First-principles data

crystal; space group; theory; remark; result
Cd4AuPd3; No. 123; r2SCAN; -; total magnetic moment 0.00 μB per formula unit
SnSrBaO4; No. 129; r2SCAN; -; total magnetization per formula unit 0.00 μB
Mn4As3; C2/m; HISS; not the ground state; total magnetic moment 14.76 μB/formula unit
Cu2Eu2SiAs; No. 7; r2SCAN; -; total spin moment 13.61 μB per formula unit
monoclinic WO2; No. 14; AM05; -; magnetic moment 0.00 μB per formula unit
Gd2NH2F; No. 164; r2SCAN; -; magnetic moment per formula unit 0.00 μB
Fe3Pb2; R-3m; MS0; -; total spin moment 7.07 μB per formula unit
AlMnIrFe; No. 216; PBEsol; other calculations of this phase find no net moment; magnetic moment per formula unit 5.81 μB